Simulation summary

Ag2AsS3 (010) surface (space group Imm2, No. 44), 22.8 Å slab by DFT (PBEsol) (remark: doubtful) => E_surf 0.24 J/m²
ScBi2SbS6 (space group P1) by r2SCAN meta-GGA => mass density 4.874 g/cc, average nearest-neighbor distance ⟨dNN⟩ 2.552 Å, a-axis lattice constant 8.099 Å, cell parameter along the b axis 8.126 Å, unit-cell parameter c 8.152 Å, average bond length from Bi to its 6 closest atoms 2.867 Å
HfPt8 (space group I4/mmm, No. 139) by r2SCAN meta-GGA => Drude plasma energy ħΩ_p 5.82 eV, Fermi velocity vF (rms) 4.62 ×10⁵ m/s, ρ0 × λ 7.91 ×10⁻¹⁶ Ω m², smallest intraband plasma frequency 5.68 eV, highest plasma frequency ωp in any direction 6.09 eV, resistivity–mean free path product along the best axis 7.43 ×10⁻¹⁶ Ω m²
Sc3O2N (space group Immm, No. 71) by r2SCAN meta-GGA => average QTAIM charge of Sc 1.72 e, average QTAIM charge of O -1.55 e, average QTAIM charge of N -2.04 e
Li2SrHfF8 (space group I-4, No. 82) by r2SCAN meta-GGA => basal-plane hole effective mass 28 m0, hole effective mass along c 23 m0
Sc5RuCu4 (space group P4/mmm, No. 123) by r2SCAN meta-GGA => zz component of the Ru electric-field-gradient tensor in its principal axis system 5.11 ×10²¹ V/m², asymmetry parameter of the electric field gradient at Ru 0.00, Ru quadrupolar coupling constant CQ (absolute value) 56.8 MHz, Ru NQR frequency ν_NQR (highest line) 17.0 MHz
Tl3Mn2USe6 (space group C2/m, No. 12) by r²SCAN+rVV10 => E_f -0.91 eV atom⁻¹
CrAg5 (space group C2/m, No. 12) by DFT (PBEsol) => density of electronic states g(E) within roughly 0.4 eV on either side of the Fermi level 0.381 states/eV per atom, max. atomic spin moment ms 3.440 μB
FePdPt4 (space group P4/mmm) by r2SCAN meta-GGA => Fe-site μ_spin magnitude (incl. SOC) 3.33 μB, Pd-site μ_spin magnitude (incl. SOC) 0.12 μB, net spin magnetisation including spin-orbit coupling 4.15 μB per formula unit
K2MnU3O11 (space group R-3c, No. 167), temperature: 300 K by r²SCAN+U => lattice component of thermal conductivity (κl) 2.2 W/(m K), phonon thermal conductivity of the isotopically pure crystal 2.2 W/(m K), κ_lat (grain size 100 nm) 1.8 W/(m K), lattice thermal diffusivity αL 0.93 mm²/s, volumetric specific heat at constant volume 2.33 MJ/(m³ K), Cv-weighted anharmonic phonon linewidth as % of frequency 3.2
Ca2NI (0001) surface (space group P63/mmc, No. 194), half a layer of I termination above Ca by r2SCAN meta-GGA => E_surf 0.35 J/m²
orthorhombic ZrGe(001) deposited on TaN(10-11) (P-6m2) by r²SCAN+rVV10 => work of separation per unit area 3.47 J/m², shortest distance across the interface 2.40 Å, contact potential difference V_CPD -0.49 eV
MnRuIr6 (space group P-6m2) by r2SCAN meta-GGA => K0 327 GPa
NdCr3(BO3)4 (space group R32, No. 155) by r²SCAN+U (remark: 4f levels left out) => calculated Eg^dir 3.17 eV, bandgap calculated with spin–orbit coupling (SOC) 3.13 eV
MoGeAs (space group C2/m, No. 12) by r2SCAN meta-GGA => shear modulus 102 GPa, Young's modulus E 250 GPa, Poisson's ratio 0.22, mass density 8.00 g/cc, inverse volume compressibility 149 GPa, A^U 0.37
Co6O7(OH)5 (space group P21/m, No. 11) by r²SCAN+U => mass density 5.33 g/cc, E_compound − E_competing phases 25 meV per atom
CsPaPt2Sb2 (space group P-3m1) by r²SCAN+rVV10 => real dielectric function ε1(633 nm) 9.3, imaginary dielectric function ε2(633 nm) 11
Ba2SnSbAs (space group P21/m, No. 11) by r²SCAN+rVV10 => K0 31 GPa
SrRu2Pb2 (space group I4/mmm, No. 139), using the SrRu2Ge2 cell parameters by HSE06 hybrid DFT => density of electronic states g(E) within roughly 0.2 eV on either side of the Fermi level 0.319 states/eV per atom
PdNiGa (space group P4/nmm, No. 129), palladium-site zinc (ZnPd), 1 out of 8 by DFT (PBEsol) (remark: doubtful) => substitution energy 0.69 eV
BiSb3Te6 (space group Cm, No. 8) by r²SCAN+rVV10 and r²SCAN => αe 0.220, electron polaron binding energy 3.4 meV, electron polaron effective mass 0.12 m0, hole–LO-phonon Fröhlich coupling αh 0.207, polaron binding energy Ep (holes) 3.2 meV, m_pol (holes) 0.11 m0
GaN, gallium-site sodium (NaGa) by DD-RSH-CAM => emission FWHM at 300 K for electron capture in charge state -1 0.50 eV
SrYAg2 (space group Amm2, No. 38) by r2SCAN meta-GGA => resistivity × MFP, worst axis 28.7 ×10⁻¹⁶ Ω m²
alluaudite-type KCu4(AsO4)3 by r2SCAN meta-GGA => E_above_hull 0.0 meV per atom, cohesion energy 4.17 eV atom⁻¹, mass density 4.75 g/cc